First-principles data

Calculations on Mg2MnSbO6 (P1) with r²SCAN+U yield a bulk modulus of 168 GPa.
Calculations on SrCaCu2Zn2 (P-3m1, #164) with r2SCAN meta-GGA yield a field gradient Vzz (Sr) of -4.48 ×10²¹ V/m², a field gradient's asymmetry (Sr) of 0.00, a quadrupole coupling size (Sr) of 33.0 MHz, a highest NQR line (Sr) of 5.51 MHz, a field gradient Vzz (Ca) of -0.83 ×10²¹ V/m² and a field gradient's asymmetry (Ca) of 0.00.
With r2SCAN meta-GGA, we obtain for SrMg2Zr2O7 (Imm2, #44) a theoretical band gap of 3.80 eV.
With r²SCAN+U, we obtain for LiCd2MoF8 (Cmmm, #65) a field gradient Vzz (Mo) of -2.78 ×10²¹ V/m², a field gradient's asymmetry (Mo) of 0.58, a quadrupole coupling size (Mo) of 1.48 MHz and a highest NQR line (Mo) of 0.419 MHz.